Calculated properties

Crystal  Space group  Method  Result
BaAcCrO4  I4mm, no. 107  HSE  sizes of the largest moments within atomic spheres (Cr) 2.43 μB
NiCoP4O12  C2/c  HSE  sizes of the largest moments within atomic spheres (Co) 2.64 μB; sizes of the largest moments within atomic spheres (Ni) 1.75 μB